Simulation summary

Ti4NiS8 in F-43m, No. 216 by DFT-r2SCAN -> magnetic moment per atom 0.00 μB/atom
CuSe2Br in P21/c, No. 14 by HSE06+D3 -> magnetic moment per atom 0.00 μB/atom
PdFe2K2O5 in Imma, No. 74 by DFT-r2SCAN -> magnetic moment per atom 0.00 μB/atom
Ag8O7 in I-4m2, No. 119 by DFT-r2SCAN -> magnetic moment per atom 0.07 μB/atom
LiNa6P5O16 in Cc, No. 9 by r²SCAN+rVV10 -> magnetic moment per atom 0.00 μB/atom
VTiSiC in P-3m1, No. 164 by DFT-r2SCAN -> magnetic moment per atom 0.00 μB/atom
TlLaSe2 in Fd-3m by r²SCAN+rVV10 -> magnetic moment per atom 0.00 μB/atom
MgNa3H5 in P4/mbm, No. 127 by DFT-r2SCAN -> magnetic moment per atom 0.00 μB/atom
MoNb4Te4 in I4/m, No. 87 by DFT-r2SCAN -> magnetic moment per atom 0.00 μB/atom
AlGaIn2P4 in Pc, No. 7 by DFT-r2SCAN -> magnetic moment per atom 0.00 μB/atom
NiCs2Cl6 in Fm-3m, No. 225 by r²SCAN+rVV10 -> magnetic moment per atom 0.00 μB/atom
MoIBr2 in Cmcm, No. 63 by DFT-HSE06 -> magnetic moment per atom 0.00 μB/atom
WKRbO4 in P3m1, No. 156 by DFT-r2SCAN -> magnetic moment per atom 0.00 μB/atom
Mg2Ca in P63/mmc, No. 194 by DFT-PBE -> magnetic moment per atom 0.00 μB/atom
Fe3Co2Cl14 in P1, No. 1 by r²SCAN+rVV10 (remark: the magnetic order is undecided) -> magnetic moment per atom 0.00 μB/atom
Si6B2As4O21 in P3 by DFT-r2SCAN -> magnetic moment per atom 0.00 μB/atom
Na2ZnN12 in C2/m, No. 12 by DFT-r2SCAN -> magnetic moment per atom 0.00 μB/atom
Mg6Y5Ba2 in I4/mmm, No. 139 by DFT-PBEsol -> magnetic moment per atom 0.00 μB/atom
InAlTe2 in Pmn21 by r²SCAN+rVV10 -> magnetic moment per atom 0.00 μB/atom
MgScB in P-3m1, No. 164 by DFT-r2SCAN -> magnetic moment per atom 0.04 μB/atom
ordered Cd0.5Zn0.5Se in P-4m2, No. 115 by r²SCAN+rVV10 -> magnetic moment per atom 0.00 μB/atom
AlCoSi in F-43m, No. 216 by DFT-PBE -> magnetic moment per atom 0.00 μB/atom
Na3Sm2B3O9 in Amm2, No. 38 by DFT-r2SCAN (remark: 4f moments left out) -> magnetic moment per atom 0.00 μB/atom
RbBr·H2O in Pmma, No. 51 by r²SCAN+D3 -> magnetic moment per atom 0.00 μB/atom